FePt2Al4 [R-3m] was studied in r2SCAN, where its magnetic moment per formula unit equals 0.00 μB.